Computed values

* monoclinic ordered Hg0.5Cd0.5I2 in C2/m, no. 12: r2SCAN effective mass of electrons 0.47 m_e
* rhombohedral Na2GeTeO6 in R3, no. 146: r2SCAN effective mass of electrons 0.46 m_e
* trigonal yttrium indium sulfide YInS2 in P-3m1, no. 164: r2SCAN effective mass of electrons 0.29 m_e
* monoclinic ordered Sn0.25Ge0.75Se in Pm, no. 6, -1% axial strain in the [100] direction: r2SCAN effective mass of electrons 0.23 m_e